Simulation summary

compound	space group	system	functional	remark	result
In2Al2PSb3	#160	biaxial ε_∥ = -2%, (0001) plane	HSE06	-	calculated band gap E_g 0.0 eV
Tl(0001) on an Y2SiO5(001) (X2 oxyorthosilicate type) substrate	-	-	r2SCAN+rVV10	this method failed a lab check: a work of adhesion's change between two substrates	work of interfacial separation per unit area 0.64 J m⁻²; work of adhesion (limited to the metal's work of cohesion) 0.64 J m⁻²; wetting angle 69 °